Simulation summary

Crystal & Space group & Case & Method & Remark & Result \\
\hline
P42/mnm MgSb2O6(100) on F-43m GaN(110) & - & - & r2SCAN+rVV10 with HSE06 band edges & - & valence offset (film less substrate) -1.02 eV; conduction offset (film less substrate) -0.747 eV \\
a-Ta0.9La0.1O2.4/4H-SiC stack & - & - & r2SCAN with hybrid band edges & a learned potential made the glass; this method failed a lab check: barrier for electrons & electron barrier 0.404 eV \\
oldhamite (CaS) & - & - & r2SCAN & - & mean longitudinal polar phonon 43 meV \\
Zn2SiF8 & C2/m & at 300 K & r2SCAN & - & frequency below which heat is carried in 100 nm grains (50%) 74 cm-1; frequency below which heat is carried in 100 nm grains (90%) 218 cm-1 \\
CaBi6O4(PO4)4 & P-1, no. 2 & - & r2SCAN & - & energy above hull 0.0 meV/atom; cohesive energy 4.88 eV/atom; density 6.89 g/cm³; formation energy with spin-orbit coupling -2.003 eV/atom \\
Ta3W(PO4)6 & R3, no. 146 & - & r2SCAN+U and HSE06 & - & elastic constant (C15) -3.4 GPa \\
full-Heusler MnCo2Al & - & - & HSE12s & - & density of states within about 0.2 eV of the Fermi level 0.251 states/eV per atom; spin polarisation near the Fermi level -5.83 %; largest spin moment on one atom 4.273 μB \\
TaS2Br2 & P-1 & - & r2SCAN + spin-orbit coupling & - & valence spin splitting 0.00 meV; valence spin splitting coefficient α 0.00 eV Å; conduction spin splitting 0.00 meV; conduction spin splitting coefficient α 0.00 eV Å \\
Li4MnHfO6 (lithium manganese hafnium oxide) & C2, no. 5 & - & r2SCAN+U & - & electron density of states mass 3.1 m_e; effective density of conduction states at 300 K 1.4e+20 per cm³; distance to the next conduction band of its spin 0.18 eV; distance to the conduction bottom of the other spin 0.85 eV; hole mass 3.9 m_e; hole density of states mass 4.8 m_e \\
Sb (0001) contact to single-layer ZrNCl & - & - & r2SCAN+rVV10 with HSE06 band edges & this method failed a lab check: a barrier's change between two contacts, against spectra & electron barrier 0.227 eV; hole barrier 2.65 eV \\
Sc4InGa3N8 (scandium indium gallium nitride) & P3m1, no. 156 & neutral vacancy on the N sublattice (site 8 of 8), 48-site supercell & rVV10 & doubtful: the moment doesn't fit the electron count, so bands are partly filled on this k-mesh & net spin moment of the cell 0.875 μB; largest spin moment on one atom 0.105 μB \\
Ca2ZnSb (calcium zinc antimonide) & Amm2, no. 38 & - & r2SCAN+rVV10 & - & absorption of a small sphere in water (400 to 700 nm) 15 μm²/μm³; absorption of a small sphere in water (700 to 1350 nm) 7.2 μm²/μm³ \\
Sc4TiPd5 intermetallic & P4/mmm, no. 123 & - & r2SCAN & - & mean spins with what they induce (Ti) 0.87 μB \\
Na2Cd(SO4)2 & C2/c, no. 15 & - & r2SCAN & - & gap slope with pressure 96.9 meV/GPa; calculated gap slope with log volume -4.42 eV; calculated least direct gap slope with log volume -4.80 eV; hydrostatic bulk modulus 45.6 GPa \\
BaMg3Sn2 intermetallic & C2/m, no. 12 & hole transport & r2SCAN + spin-orbit coupling & The undoped crystal's own electrons and holes change the coefficient by 10 μV/K or more up to 10²¹ per cm³ at 300 K, up to 10²¹ at 600 K and up to 10²¹ at 900 K, and the second set's often at heavier doping and lower temperature too. Those values hang on the overlap, and on giving electrons and holes the same relaxation time. r2SCAN can close a real gap. HSE06 gives these bands no gap & Seebeck coefficient at 600 K (doping 1e+18 per cm³) 17 μV/K; Seebeck coefficient at 600 K (doping 1e+19 per cm³) 17 μV/K; Seebeck coefficient at 600 K (doping 1e+20 per cm³) 18 μV/K; Seebeck coefficient at 600 K (doping 1e+21 per cm³) 22 μV/K \\
YCoNiB2 (yttrium cobalt nickel boride) & I-4m2, no. 119 & - & TM & - & calculated band gap 0.0 eV \\